Q: What does r2SCAN give for YPt2Au (I4/mmm)?
A: The hull distance is 66 meV/atom, the energy of cohesion is 5.64 eV/atom, the density of states at the Fermi energy is 0.30 per eV per atom, the γ_bare is 2.84 mJ/(mol K²), the crystal density is 15.52 g/cm³ and the formation energy per atom including spin-orbit coupling is -0.876 eV/atom.

Q: What does r2SCAN give for tetragonal As3 Ga1 Pt4 Sr2 (P-4m2)?
A: The hull distance is 102 meV/atom, the energy of cohesion is 4.63 eV/atom, the density of states at the Fermi energy is 0.54 per eV per atom, the γ_bare is 12.8 mJ/(mol K²), the crystal density is 10.46 g/cm³ and the formation energy per atom including spin-orbit coupling is -0.836 eV/atom.

Task: estimate the r2SCAN result for tetragonal Ga12 Ni1 Pr2 (P4/nbm).
Answer: hull distance 0.0 meV/atom, density of states at the Fermi energy 0.23 per eV per atom, γ_bare 8.2 mJ/(mol K²) and crystal density 7.00 g/cm³

Task: estimate the r2SCAN result for tetragonal Cu1 Ge2 Pt7 (I4/mmm).
Answer: hull distance 27 meV/atom, energy of cohesion 5.43 eV/atom, density of states at the Fermi energy 0.54 per eV per atom, γ_bare 12.8 mJ/(mol K²), crystal density 16.57 g/cm³ and formation energy per atom including spin-orbit coupling -0.254 eV/atom

Task: estimate the r2SCAN result for ScAl2Sn (I4/mmm).
Answer: hull distance 96 meV/atom, energy of cohesion 3.96 eV/atom, density of states at the Fermi energy 0.31 per eV per atom, γ_bare 2.92 mJ/(mol K²), crystal density 4.68 g/cm³ and formation energy per atom including spin-orbit coupling -0.342 eV/atom

Task: estimate the r2SCAN result for orthorhombic As3 Ca3 Rh2 (Cmcm).
Answer: hull distance 75 meV/atom, energy of cohesion 4.25 eV/atom, density of states at the Fermi energy 0.47 per eV per atom, γ_bare 8.96 mJ/(mol K²) and crystal density 5.60 g/cm³

Task: estimate the r2SCAN result for tetragonal Au1 Mn3 Pd2 (P4/mmm).
Answer: hull distance 22 meV/atom, energy of cohesion 4.01 eV/atom, density of states at the Fermi energy 0.24 per eV per atom, γ_bare 3.48 mJ/(mol K²), crystal density 10.41 g/cm³ and formation energy per atom including spin-orbit coupling -0.461 eV/atom

Task: estimate the r2SCAN result for tetragonal Al4 Er1 Mo2 (I4/mmm).
Answer: hull distance 3 meV/atom, density of states at the Fermi energy 0.44 per eV per atom, γ_bare 7.21 mJ/(mol K²) and crystal density 6.51 g/cm³

Q: What does r2SCAN give for orthorhombic Co1 Mo1 Nb1 (Fddd)?
A: The hull distance is 132 meV/atom, the energy of cohesion is 5.56 eV/atom, the density of states at the Fermi energy is 1.11 per eV per atom, the γ_bare is 7.83 mJ/(mol K²) and the crystal density is 9.39 g/cm³.

Task: estimate the r2SCAN result for orthorhombic Ga5 Sr2 Zn3 (Ibam).
Answer: hull distance 5 meV/atom, energy of cohesion 2.65 eV/atom, density of states at the Fermi energy 0.30 per eV per atom, γ_bare 7.0 mJ/(mol K²) and crystal density 5.91 g/cm³

Task: estimate the r2SCAN result for orthorhombic Sc1 Y1 Zn1 (Pnma).
Answer: hull distance 4 meV/atom, energy of cohesion 3.49 eV/atom, density of states at the Fermi energy 0.25 per eV per atom, γ_bare 1.77 mJ/(mol K²) and crystal density 4.79 g/cm³

Task: estimate the r2SCAN result for tetragonal Si3 Y1 (I4/mmm).
Answer: hull distance 161 meV/atom, energy of cohesion 4.85 eV/atom, density of states at the Fermi energy 0.34 per eV per atom, γ_bare 3.16 mJ/(mol K²) and crystal density 4.07 g/cm³